Q: What does GGA-PBEsol give for CoNiTe$_2$O$_2$ (space group P4mm)?
A: The lowest optical phonon frequency at Γ (imaginary shown as negative) is 43.30 cm-1.

Task: estimate the BEEF-vdW result for full-Heusler TiFe$_2$Ge (space group Fm-3m).
Answer: lowest optical phonon frequency at Γ (imaginary shown as negative) 237.5 cm-1

Q: What does GFN1-xTB (tight binding) give for Nb (space group Fddd) (remark: doubtful: it relaxed to a cell whose proportions differ from the given one's by over 8%)?
A: The lowest optical phonon frequency at Γ (imaginary shown as negative) is 57.24 cm-1.

Task: estimate the r²SCAN result for Be2CuAlS4 (space group I-42m).
Answer: lowest optical phonon frequency at Γ (imaginary shown as negative) 127.4 cm-1, mean high-frequency relative permittivity 5.500, n$_∞$ (orientational average) 2.345 and optical birefringence (extraordinary minus ordinary) 0.015

Q: What does DFT-LDA give for TiSe (space group P-6m2) (on the lattice of TiS)?
A: The lowest optical phonon frequency at Γ (imaginary shown as negative) is 370.9 cm-1.

Task: estimate the GGA-PBEsol result for cubic perovskite SrFeO$_3$ (biaxial ε$_∥$ = +3%, (110) plane).
Answer: lowest optical phonon frequency at Γ (imaginary shown as negative) 126.2 cm-1

Task: estimate the HSE result for BaBi2Al2O7 (space group R32) (+1.5% biaxial strain in the (0001) plane).
Answer: lowest optical phonon frequency at Γ (imaginary shown as negative) 33.68 cm-1

Q: What does PET-OMat-S (machine-learned potential) give for Zr$_2$PdNiSi$_4$ (space group Pm)?
A: The lowest optical phonon frequency at Γ (imaginary shown as negative) is -29.64 cm-1.

Q: What does GGA-PBEsol give for Ti$_2$Sn (space group P6$_3$/mmc) (under 8 GPa)?
A: The lowest optical phonon frequency at Γ (imaginary shown as negative) is 65.62 cm-1.

Q: What does GGA-PBEsol give for Mg$_2$HgZnS$_4$ (space group P-4m2)?
A: The lowest optical phonon frequency at Γ (imaginary shown as negative) is 32.16 cm-1, the mean high-frequency relative permittivity is 5.677 and the n$_∞$ (orientational average) is 2.383.

Q: What does GGA-PBEsol give for Pb$_2$GeSn (space group P3m1) (biaxial ε$_∥$ = -1.6%, (0001) plane)?
A: The lowest optical phonon frequency at Γ (imaginary shown as negative) is 17.89 cm-1.

Task: estimate the HSE result for Cu$_5$Ag (space group F-43m).
Answer: lowest optical phonon frequency at Γ (imaginary shown as negative) 41.74 cm-1

Q: What does GAM give for In$_2$AsBi (space group I-42d)?
A: The lowest optical phonon frequency at Γ (imaginary shown as negative) is 34.86 cm-1.

Q: What does GGA-PBEsol give for NaRhF6 (space group R-3, #148) (biaxial ε_∥ = -0.8%, (0001) plane)?
A: The lowest optical phonon frequency at Γ (imaginary shown as negative) is 63.15 cm-1.

Q: What does rVV10 give for TaPt2SSe5 (space group P3m1) (+1.6% biaxial strain in the (0001) plane)?
A: The lowest optical phonon frequency at Γ (imaginary shown as negative) is 22.08 cm-1.

Task: estimate the r²SCAN result for Cs$_2$LiInCl$_6$ (space group P-3m1) (ε_[1-100] = +1.5%, uniaxial).
Answer: lowest optical phonon frequency at Γ (imaginary shown as negative) 35.48 cm-1

Task: estimate the r²SCAN result for CdTiO3 (space group Cmc21) (on the lattice of ZnTiO3).
Answer: lowest optical phonon frequency at Γ (imaginary shown as negative) 85.63 cm-1, mean high-frequency relative permittivity 5.967 and n$_∞$ (orientational average) 2.443

Q: What does Stillinger-Weber (force field) give for CdZn$_3$Se$_3$Te (space group Pmm2)?
A: The lowest optical phonon frequency at Γ (imaginary shown as negative) is 62.38 cm-1.

Task: estimate the r²SCAN result for AgCuFe$_2$O$_4$ (space group P-6m2) (remark: doubtful: it relaxed to a cell whose proportions differ from the given one's by over 8%).
Answer: lowest optical phonon frequency at Γ (imaginary shown as negative) 39.76 cm-1

Task: estimate the optB88-vdW result for Ca$_2$YS$_3$ (space group P-3m1).
Answer: lowest optical phonon frequency at Γ (imaginary shown as negative) 119.7 cm-1

Task: estimate the HISS result for TaV$_2$Mn (space group Immm).
Answer: lowest optical phonon frequency at Γ (imaginary shown as negative) 179.3 cm-1

Task: estimate the CHGNet 0.3.0 (machine-learned potential) result for Ga$_5$N$_3$As$_2$ (space group R3m) (biaxial ε$_∥$ = -1%, (10-10) plane).
Answer: lowest optical phonon frequency at Γ (imaginary shown as negative) 34.20 cm-1

Task: estimate the optB88-vdW result for L12 AgCu$_3$.
Answer: lowest optical phonon frequency at Γ (imaginary shown as negative) 118.0 cm-1

Q: What does PET-OMAD-S+D3(BJ) (machine-learned potential) give for Ca$_2$GeI$_6$ (space group R-3m) (at the lattice parameters of Sr$_2$GeI$_6$)?
A: The lowest optical phonon frequency at Γ (imaginary shown as negative) is 14.01 cm-1.